First-principles data

orthorhombic rubidium metasilicate (Rb2SiO3) (space group Cmcm, #63)
functional: DFT-HSE06
conventional cell volume: 446.4 Å³
number of formula units Z: 4

orthorhombic Ge2SSe (space group Pmn2_1, #31)
functional: r2SCAN+rVV10
conventional cell volume: 179.8 Å³
number of formula units Z: 2

galena (lead sulfide) (space group Fm-3m, #225)
functional: DFT-HSE06
conventional cell volume: 212.2 Å³
number of atoms in the cell: 8

C2H5N3O3 (space group Cc)
functional: SevenNet-l3i5+D3(BJ) (machine-learned potential)
conventional cell volume: 448.1 Å³
number of formula units Z: 4

rhombohedral BInPSb (space group R3m, #160)
functional: optB88-vdW
conventional cell volume (hexagonal axes, 12 atoms): 275.0 Å³

trigonal Au2RbSb2Sr (space group P-3m1, #164)
functional: r2SCAN+rVV10
conventional cell volume (Z = 1): 185.4 Å³
volume per atom: 30.90 Å³

monoclinic Bi3O7Sr3 (space group P2_1/m, #11)
functional: r2SCANh
conventional cell volume: 1019 Å³
number of atoms in the cell: 52

orthorhombic GaITe (space group Pmn2_1, #31)
functional: DFT-PBE
conventional cell volume: 239.3 Å³
number of atoms in the cell: 6

monoclinic GaInMg4N8Sb2 (space group Pm, #6)
functional: MACE-MPA-0 (machine-learned potential)
conventional cell volume (16 atoms): 222.8 Å³

B2 calcium telluride
functional: DFT (LDA)
conventional cell volume: 55.32 Å³
number of formula units Z: 1
volume per atom: 27.66 Å³

orthorhombic ISSc (space group Pmmn, #59)
functional: optB88-vdW
conventional cell volume: 177.3 Å³
number of formula units Z: 2

hexagonal MoSe4Te2V2 (space group P-6m2, #187)
functional: rev-vdW-DF2
conventional cell volume (Z = 1): 200.7 Å³

orthorhombic C2TiW (space group Pmm2, #25)
functional: LAK
conventional cell volume (4 atoms): 43.47 Å³

tetragonal potassium tetrabromoaluminate (KAlBr4) (space group I4_1/a, #88)
functional: r2SCAN+rVV10
conventional cell volume (24 atoms): 780.5 Å³

orthorhombic Cd2CuI5 (space group Cmcm, #63)
functional: r2SCAN+rVV10
conventional cell volume: 1112 Å³
number of atoms in the cell: 32

laitakarite (Bi4Se3) (space group R-3m, #166)
functional: GFN1-xTB (tight binding)
conventional cell volume (hexagonal axes, 21 atoms): 576.6 Å³

NiH (space group Fm-3m)
functional: PET-OMat-S (machine-learned potential)
conventional cell volume (Z = 4): 51.18 Å³

monoclinic AgNi3SbSn2 (space group Cm, #8)
functional: MACE-MPA-0 (machine-learned potential)
conventional cell volume (14 atoms): 248.7 Å³

tetragonal BaMg4SiSn2 (space group P4/mmm, #123)
functional: DFT-HSE06
conventional cell volume (8 atoms): 210.0 Å³

tetragonal GeHf2Se2Si (space group P-4m2, #115)
functional: DFT-r2SCAN
conventional cell volume: 111.0 Å³
number of atoms in the cell: 6
volume per atom: 18.50 Å³

cubic yttrium trialuminide (YAl3) (space group Fm-3m, #225)
functional: DFT-r2SCAN
conventional cell volume: 316.5 Å³
number of formula units Z: 4
volume per atom: 19.78 Å³

tetragonal Ag4Al4GeTe16Zn7 (space group P-4, #81)
functional: DFT-HSE06
conventional cell volume (32 atoms): 974.7 Å³

monoclinic AsBeGeP (space group Cc, #9)
functional: DFT-r2SCAN
conventional cell volume (Z = 4): 297.3 Å³

cubic C2TiV (space group Fd-3m, #227)
functional: DFT-r2SCAN
conventional cell volume (64 atoms): 606.1 Å³